- Na2Hg3In (P-6m2): r²SCAN+rVV10 net magnetic moment μ 0.00 μB/atom
- Ag3BiS2Se2 (P1): PET-MAD-S 1.6 (machine-learned potential) V/N 26.7 A^3/atom
- NiAsO2 (R-3m): r²SCAN+U EFG Vzz (Ni) 0.61 ×10²¹ V/m², electric field gradient asymmetry η at the nickel nucleus 0.00, magnitude of CQ(Ni) 2.37 MHz, max. NQR freq. (Ni) 1.19 MHz, EFG Vzz (As) 0.38 ×10²¹ V/m², electric field gradient asymmetry η at the arsenic nucleus 0.00
- Fe4AlGe (C2/m): r²SCAN+rVV10 compression modulus 156 GPa
- C14 YOs2: RPBE net magnetic moment μ 0.00 μB/atom
- C5H8BrCuF2NO2 (P21/m): r²SCAN+rVV10 shifted to the HSE06 gap direct absorption edge (α = 1 μm⁻¹) 4.01 eV, calculated E_onset − Eg 0.00 eV, direct absorption edge (α = 10 μm⁻¹) 4.03 eV, α_dir(589 nm) 0.00 per μm, theoretical maximum power conversion efficiency of a 0.5 μm thick solar cell from direct absorption 0.0 %
- YbFe2Al10 (Cmcm): DFT (r2SCAN) (remark: metallic, and in good metals electrons carry most of the heat) Pugh's ratio B/G 1.32, compressional wave velocity 6.55 km s⁻¹, transverse speed of sound 4.03 km s⁻¹, mean sound velocity vm 4.44 km s⁻¹, θ_Debye 533 K, amorphous limit of the lattice thermal conductivity 1.3 W m⁻¹ K⁻¹
- BaI2(100)/LiBr(100): r²SCAN+rVV10 with HSE06 band edges valence-band edge of the film above that of the substrate 1.05 eV, conduction-band edge of the film above that of the substrate -1.19 eV
- Al5GaP5As (Pmm2): DFT-PBEsol orientationally averaged effective hole mass (harmonic average) 0.328 m0
- Co2HfSi (Fm-3m): DFT (r2SCAN) perceptual lightness L* 74, CIELAB red-green coordinate a* -4, yellowness (b*) -3, CIELAB chroma 5
- CuZnNiO3 (P-1): r²SCAN+U density 6.28 g cm⁻³, energy above the convex hull of competing phases 52 meV atom⁻¹
- BaNi5Ge2 (Immm): DFT (r2SCAN) germanium 4p occupation number per atom 3.3, normalized first moment of the occupied Ge 4p projected density of states about EF -3.85 eV
- BaMg5As4 (P-3m1): DFT (r2SCAN) electron effective mass for density of states calculations 1.4 m0, 300 K effective density of conduction-band states NC 4.3e+19 cm⁻³, energy difference between the first and second conduction bands 0.56 eV, effective mass of holes 0.39 m0, hole density-of-states effective mass 0.52 m0, 300 K effective density of valence-band states NV 9.5e+18 cm⁻³
- LaCo4Ge6 (I-42m): DFT (r2SCAN) rigidity modulus 65.6 GPa, tensile modulus 170 GPa, Poisson's ratio 0.29, density 7.86 g cm⁻³, bulk modulus B 136 GPa, universal anisotropic index 1.7
- TiTa2Sn (Cmcm): DFT (r2SCAN) EFG Vzz (Ti) -2.91 ×10²¹ V/m², electric field gradient asymmetry η at the titanium nucleus 0.61, magnitude of CQ(Ti) 17.4 MHz, max. NQR freq. (Ti) 3.57 MHz, EFG Vzz (Sn) 8.24 ×10²¹ V/m², electric field gradient asymmetry η at the tin nucleus 0.59
- BaPdPtGa3 (Cmcm): DFT (r2SCAN) reflectance at a wavelength of 450 nm 55 %, reflectance at a wavelength of 550 nm 56 %, reflectance at a wavelength of 633 nm 51 %, reflectance at a wavelength of 650 nm 51 %
- Pd2Pt3 (I4/mmm): DFT (r2SCAN) magnitude of the Pd spin magnetic moment with spin-orbit coupling 0.00 Bohr magnetons, magnitude of the Pt spin magnetic moment with spin-orbit coupling 0.00 Bohr magnetons, total spin mag. moment incl. SO coupling 0.00 μB per formula unit
- gallosilicate sodalite Na4Ga3Si3O12Cl, absolute temperature 300 K: DFT (r2SCAN) third-order anharmonic force in classically sampled thermal configurations as a percent of the harmonic force 15, four-phonon scattering as a percentage of all scattering of heat-carrying phonons 13, coherences' conductivity κC as a percentage of total lattice thermal conductivity 10
- RbAuPo (P6_3/mmc): r²SCAN+rVV10 compression modulus 30 GPa
- CaIr2GaSi (P4/nmm): DFT (r2SCAN) real part of the dielectric function at 633 nm 0.17, imaginary part of the dielectric function at 633 nm 21
- SrMg2Cd3 (P6/mmm): DFT (r2SCAN) net magnetic moment μ 0.00 μB/atom
- Ga2Al3As5 (Cm), (010) surface, 6.0 Å film: vdW-DF3-opt2 (remark: doubtful: it includes the strain energy of another functional's geometry) E_surf 0.87 J/m²
- C24H26Cd2N4O10 (P-1): hybrid DFT (HSE06) calculated minimum direct band gap 4.60 eV, calculated E_gap with SO coupling 4.57 eV
- EuMgF4 (Cmcm): DFT (r2SCAN) C44 13.9 GPa, C55 60.1 GPa, C66 25.4 GPa